Simulation summary

According to r2SCAN+rVV10, RbCl in Pm-3m has a volume of the conventional unit cell of 58.68 Å³, a number of formula units Z of 1 and a volume per atom of 29.34 Å³.
At the SevenNet-0 (machine-learned potential) level, In4GaAs2Bi3 in I-4m2 shows a volume of the unit cell of 681.8 Å³, a number of atoms in the cell of 20 and a volume per atom of 34.09 Å³.
At the DFT-r2SCAN level, Ni₅Sb₄O₁₅ in P3̄, trigonal shows a unit-cell volume of 507.4 Å³, a number of formula units Z of 2 and a volume per atom of 10.57 Å³.
According to HSE06+D3, Ge₄Ga₄Bi₄Se₃S in P3m1, trigonal has a unit cell volume (16 atoms) of 454.3 Å³ and a volume per atom of 28.40 Å³.
According to DFT-HSE06, KGaSe₂ in I4̄2d, tetragonal has a unit-cell volume of 469.9 Å³, a number of atoms in the cell of 16 and a volume per atom of 29.37 Å³.
According to r2SCAN+rVV10, Rb₃K₅Be₈O₁₂ in Pm, monoclinic has a conventional cell volume (28 atoms) of 394.2 Å³.
At the MACE-MPA-0+D3(BJ) (machine-learned potential) level, AsTaO₄ in Cmmm, orthorhombic shows a cell volume (Z = 2) of 147.5 Å³.
At the rMS-RPBEl level, Hf₂ZrGa₃ in Cmmm, orthorhombic shows a unit cell volume (Z = 2) of 219.2 Å³.
At the r2SCAN+rVV10 level, InGaI₃ in R3̄, rhombohedral shows a unit cell volume (hexagonal axes) of 1210 Å³, a number of atoms in the cell of 30 and a volume per atom of 40.32 Å³.
At the DFT-r2SCAN level, Cs5BaPd9Se12 in Fmm2 shows a unit cell volume (Z = 4) of 3103 Å³.
According to DFT-r2SCAN, Cd₂HgS₂Te in P3m1, trigonal has a unit cell volume (6 atoms) of 171.9 Å³ and a volume per atom of 28.65 Å³.
At the PET-OMAD-S (machine-learned potential) level, Al₂TeO₆ in P3̄1m, trigonal shows a unit cell volume (Z = 1) of 86.44 Å³ and a volume per atom of 9.605 Å³.